Calculated properties

r2SCAN+rVV10 with HSE06 band edges gives a LaOBr/MoTe2 heterobilayer (remark: this method failed a lab check: barrier for holes) a VBM of MoTe2 relative to LaOBr of 2.86 eV.
r2SCAN+rVV10 with HSE06 band edges gives MoSi2N4 on MoS2 (remark: this method failed a lab check: barrier for holes) a VBM of MoS2 relative to MoSi2N4 of -0.262 eV.
r2SCAN+rVV10 with HSE06 band edges predicts that HfSe3 on ZrS2 (remark: this method failed a lab check: barrier for holes) has a VBM of ZrS2 relative to HfSe3 of -1.253 eV.
r2SCAN+rVV10 with HSE06 band edges predicts that ZrS3 on InSe (remark: this method failed a lab check: barrier for holes) has a VBM of InSe relative to ZrS3 of 0.133 eV.
r2SCAN+rVV10 with HSE06 band edges gives GeBi2Te4 on PtS2 (remark: this method failed a lab check: barrier for holes) a VBM of PtS2 relative to GeBi2Te4 of -1.402 eV.